First-principles data

formula	symmetry	case	theory	result
VWO5	Pmma	-	PET-OMat-S (machine-learned potential)	lowest optical phonon at the zone centre (negative if imaginary) -453.4 cm⁻¹
TiMo2	I4/mmm	-	EAM (force field)	lowest optical phonon at the zone centre (negative if imaginary) 177.9 cm⁻¹
MoSTe	F-43m	-	SevenNet-0 (machine-learned potential)	lowest optical phonon at the zone centre (negative if imaginary) 40.31 cm⁻¹
D022 titanium trialuminide	-	+0.75% isotropic strain within the (001) plane	PBE	lowest optical phonon at the zone centre (negative if imaginary) 196.1 cm⁻¹
AlNbC2	P-6m2	-	PBEsol	lowest optical phonon at the zone centre (negative if imaginary) 236.1 cm⁻¹
ordered Si0.5Sn0.5	P63mc	+2.25% isotropic strain within the (0001) plane	PBEsol	lowest optical phonon at the zone centre (negative if imaginary) 45.39 cm⁻¹
TiW3Al2C2	P3m1	-	PBEsol	lowest optical phonon at the zone centre (negative if imaginary) 65.09 cm⁻¹; resistivity from phonons at 300 K (in the basal plane) 21.23 μΩ cm; resistivity from phonons at 300 K (along c) 158.5 μΩ cm; electron-phonon coupling constant λ 0.390; electrons' mean free path at 300 K 5.800 nm
InAl2SbAs2	I-4m2	-	PET-OMat-S+D3(BJ) (machine-learned potential)	lowest optical phonon at the zone centre (negative if imaginary) 58.14 cm⁻¹